## Fe3Ir13 (Amm2)
r2SCAN results
unit cell volume: 444.8 Å³
number of atoms in the cell: 32
volume per atom: 13.90 Å³

## ilmenite nickel titanate (R3̄, No. 148)
PET-OMat-S (machine-learned potential) results
unit cell volume (hexagonal axes): 311.2 Å³
number of formula units Z: 6
volume per atom: 10.37 Å³

## tetragonal TaWGe₂Si₂ (P4/mmm, No. 123)
PBEsol results
unit cell volume: 87.42 Å³
number of atoms in the cell: 6

## tetragonal Mg₅AgSn₄ (P4/mmm, No. 123)
r2SCAN results
unit cell volume: 224.3 Å³
number of formula units Z: 1
volume per atom: 22.43 Å³